Simulation summary

Crystal  Space group  Theory  Remark  Result
RuCo  R-3m  DFT-r2SCAN  not the ground state; doubtful  volume of the conventional unit cell (hexagonal axes) 76.38 Å³; number of atoms in the cell 6; volume per atom 12.73 Å³
Ba15MoP48  P1  r2SCANh  -  cell volume V (Z = 1) 1606 Å³
AgGaSe<sub>2</sub>  P-4m2  r2SCAN0  -  volume of the conventional unit cell 98.18 Å³; number of atoms in the cell 4; volume per atom 24.54 Å³
ordered Sr<sub>0.75</sub>Ba<sub>0.25</sub>S  P4/mmm  DFT-PBEsol  -  cell volume (8 atoms) 224.4 Å³
IrRhNiAl<sub>3</sub>  P3m1  vdW-DF-cx  -  unit-cell volume (Z = 1) 78.45 Å³; volume per atom 13.07 Å³
Nb<sub>8</sub>As<sub>3</sub>P<sub>5</sub>  Cm  DFT-r2SCAN  -  unit cell volume 530.1 Å³; number of formula units Z 2; volume per atom 16.57 Å³
TaOs<sub>2</sub>Zn  Fm-3m  DFT-PBE  -  conventional cell volume 242.1 Å³; number of atoms in the cell 16
LaCuGa<sub>2</sub>Al  I-4m2  DFT (LDA)  -  unit-cell volume 181.6 Å³; number of formula units Z 2; volume per atom 18.16 Å³